## HfSi3C4 (space group R3m)
rev-vdW-DF2 results
remark: doubtful: it includes the strain energy of another functional's geometry
energy of formation: -0.1 eV/atom

## AgSe2 (space group C2/m)
r2SCAN+rVV10 results
plasma frequency: 2.17 eV
rms Fermi velocity: 4.98 ×10⁵ m/s
resistivity times mean free path: 54.5 ×10⁻¹⁶ Ω m²
lowest plasma frequency: 0.98 eV
highest plasma frequency: 2.59 eV
resistivity times mean free path along best axis: 39.5 ×10⁻¹⁶ Ω m²

## K2Mn3Br2Cl6 (space group R-3m)
r2SCAN+U+rVV10 results
Curie Weiss temperature: 0.87 K

## C10H14O4Pt (space group P-1), +0.5% biaxial strain in the (001) plane
rVV10 results
computed smallest direct gap: 2.372 eV

## La2TaMoN5 (space group P2_1)
r2SCAN meta-GGA results
field gradient Vzz (Ta): 30.3 ×10²¹ V/m²
field gradient's asymmetry (Ta): 0.31
quadrupole coupling size (Ta): 2320 MHz
highest NQR line (Ta): 492 MHz
field gradient Vzz (Mo): -8.57 ×10²¹ V/m²
field gradient's asymmetry (Mo): 0.65

## Pd5Al (space group P-62m)
r2SCAN meta-GGA results
unscreened plasma energy of free electrons: 4.63 eV
least unscreened plasma energy over polarisations: 4.27 eV
plasmonic quality −ε1/ε2 at 633 nm: 0.47
sunlight absorbed by an opaque piece: 33 %
daylight through a 10 nm film: 24 %
width of hyperbolic range: 0.00 eV

## monolayer MoSi2N4 stacked on monolayer arsenene
r2SCAN+rVV10 results
binding energy: 15.2 meV/Å²
spacing: 3.53 Å
interface dipole: -0.166 eV

## Gd2Ge2O7 (space group Fd-3m), (211) surface
r2SCAN meta-GGA results
surface ionization energy: 5.7 eV

## DyCo(CN)6 (space group P6_3/mmc)
r2SCAN meta-GGA results
hole mass (in the ab plane): 9.6 m_e
hole mass (along c): 2.2 m_e

## Ba2Mn2Bi2O (space group P6_3/mmc)
r2SCAN+rVV10 results
mean Bader basin volume (Ba): 28.1 Å³
mean Bader basin volume (Mn): 17.1 Å³
mean Bader basin volume (Bi): 46.7 Å³
mean Bader basin volume (O): 14.7 Å³

## KTa0.25Sb0.75O3/LaAl0.25Sc0.75O3, coherently strained to (001)-oriented LaAl0.25Sc0.75O3
a dielectric-dependent hybrid with spin–orbit coupling results
hole barrier from the first layer into the second: -0.686 eV
computed first layer's gap: 3.005 eV
computed second layer's gap: 6.285 eV

## Ba2P7I (space group P2_1/m)
r2SCAN+rVV10 results
highest phonon frequency: 474 cm-1
mean phonon frequency: 220 cm-1
Debye temperature of the mean phonon frequency: 421 K
widest phonon gap: 64 cm-1
zero point energy: 40.8 meV/atom
isochoric specific heat at 298 K: 0.356 J/(g K)

## LaEuAlO4 (space group I4mm)
r2SCAN meta-GGA results
bulk modulus: 165 GPa

## ScIrGa (space group P-62m)
r2SCAN meta-GGA results
unscreened plasma energy of free electrons: 3.47 eV
least unscreened plasma energy over polarisations: 2.74 eV
lowest plasmon: 16.36 eV
plasmonic quality −ε1/ε2 at 633 nm: 0.17
sunlight absorbed by an opaque piece: 41 %
daylight through a 10 nm film: 33 %

## Cs7Au4F (space group C2/m)
r2SCAN meta-GGA results
states at Fermi level with spin-orbit coupling: 0.56 per eV per atom

## HfTi2PtN (space group P4/mmm)
r2SCAN meta-GGA results
states at Fermi level with spin-orbit coupling: 0.54 per eV per atom
cohesive energy with spin-orbit coupling: 6.37 eV/atom

## D03 FeCo3
DFT (PBEsol) results
electron phonon coupling lambda (carriers by spin, minority): 1.46
transport electron phonon coupling (carriers by spin, minority): 1.46

## Mg7Sb (space group Fm-3m)
r2SCAN meta-GGA results
mean Bader basin volume (Mg): 13.3 Å³
mean Bader basin volume (Sb): 50.8 Å³

## Cd4S3Se (space group Pmn2_1)
MS1 results
remark: doubtful: it includes the strain energy of another functional's geometry
energy of formation: -0.6 eV/atom

## ErPdBi (space group F-43m)
vdW-DF3-opt2 results
bulk modulus: 88 GPa

## rhombohedral MgTiO3(01-12)/orthorhombic Bi2MoO6(120) interface
r2SCAN+rVV10 results
work of separation: 1.04 J/m²
shortest distance across: 1.89 Å
interface dipole: -0.29 eV

## CsCl-type YAg, (111) slab, a half layer of Ag termination above Y
r2SCAN meta-GGA results
work function: 3.0 eV

## Mn(OH)Cl (space group Pnma)
r2SCAN+U+rVV10 results
field gradient Vzz (Cl): 1.21 ×10²¹ V/m²
field gradient's asymmetry (Cl): 0.67
quadrupole coupling size (Cl): 2.39 MHz
highest NQR line (Cl): 1.28 MHz

## TiPtCuAl (space group F-43m), constrained to the TiNiCuAl lattice
r2SCAN meta-GGA results
density of states within about 0.2 eV of the Fermi level: 0.300 states/eV per atom
mean Fermi velocity: 2.578 10⁵ m/s
Drude plasma energy (mean over directions): 1.503 eV
resistivity times mean free path, ρλ (mean over directions): 45.51 10⁻¹⁶ Ω m²

## MgCN2 (space group R-3m)
r2SCAN meta-GGA results
mean on site force constant (Mg): 134 N/m
mean on site force constant (C): 917 N/m
mean on site force constant (N): 527 N/m

## BaAsS2 (space group C2)
r2SCAN+rVV10 shifted to the HSE06 gap results
computed onset above band gap: 0.49 eV
onset of direct absorption at 10 per μm: 2.85 eV
direct absorption at 589 nm: 0.00 per μm
efficiency of an ideal solar cell 0.5 μm thick by direct absorption: 8.2 %

## Mn6CoIr (space group Amm2)
r2SCAN with spin–orbit coupling results
orbital moments (spins along a, Co): 0.050 μB
orbital moments (spins along c, Co): 0.046 μB

## NiGa(BO3)2 (space group P-1)
r2SCAN+U results
mean electron mass: 2.20 m_e

## K2NiH4 (space group I4/mmm)
HSE06+BSE results
energy of the lowest bright exciton: 1.716 eV

## TiTa2Mo5 (space group I4/mmm)
r2SCAN meta-GGA results
remark: metallic, and in good metals electrons carry most of the heat
electronic thermal conductivity by Wiedemann Franz at 300 K: 110 W/(m K)
bulk over shear modulus: 3.15
longitudinal sound speed: 5.41 km/s
transverse sound speed: 2.56 km/s
mean sound speed: 2.88 km/s
Debye temperature: 339 K
minimum lattice thermal conductivity: 0.92 W/(m K)

## Ag5BiS5 (space group C2/m)
r2SCAN meta-GGA results
plasma frequency: 3.20 eV
rms Fermi velocity: 4.64 ×10⁵ m/s
resistivity times mean free path: 23.5 ×10⁻¹⁶ Ω m²
lowest plasma frequency: 2.23 eV
highest plasma frequency: 4.08 eV
resistivity times mean free path along best axis: 14.3 ×10⁻¹⁶ Ω m²

## HgZnS2 (space group Cm), lithium on the zinc site, lattice site 2a (0.75 0 0.24), growth environment most favourable for its incorporation
r2SCAN with HSE06 band edges results
remark: further charges may be stable
formation energy with Fermi level in mid gap: 0.23 eV